First-principles data

Compound; Symmetry; Method; Result
Co2Mn3Cr(PO4)6; P1; r2SCAN+U; saturation magnetization 0.19 T
Pt2NiIn; P4/mmm; DFT (r2SCAN); "saturation magnetization 0.16 T; electron spin polarisation at ε_F -54 %"
Cr2Ni3Rh4; C2/m; DFT (r2SCAN); "saturation magnetization 0.15 T; electron spin polarisation at ε_F 57 %"
Na2CaVCl6; R3; r2SCAN+U; saturation magnetization 0.14 T